Computed values

Within HSE06, ScRhCl6 (C2) is found to have a computed minimum vertical gap between the valence and conduction bands of 3.49 eV and a computed Eg (with SOC) of 3.41 eV.
TiSnO4 (#65) was studied in HSE06, where its computed minimum vertical gap between the valence and conduction bands equals 3.43 eV and its computed Eg (with SOC) equals 3.43 eV.
Within r²SCAN+rVV10, Ba2MgAs2 (#36) is found to have a computed minimum vertical gap between the valence and conduction bands of 1.31 eV.
Within r2SCAN, AgGa5S8 (#111) is found to have a computed minimum vertical gap between the valence and conduction bands of 1.91 eV.
Ca2PbUS6 (R3) was studied in HSE06, where its computed minimum vertical gap between the valence and conduction bands equals 1.65 eV, its computed Eg (with SOC) equals 1.10 eV and its computed direct gap Eg,dir with spin-orbit coupling included equals 1.36 eV.
Lu2S3 (Pnma) was studied in r2SCAN, where its computed minimum vertical gap between the valence and conduction bands equals 1.00 eV.
Within HSE06, Mg2Nb2MoO8 (#15) is found to have a computed minimum vertical gap between the valence and conduction bands of 1.41 eV.
C22H16N6O10Zn (#2) was studied in HSE06, where its computed minimum vertical gap between the valence and conduction bands equals 3.32 eV and its computed Eg (with SOC) equals 3.22 eV.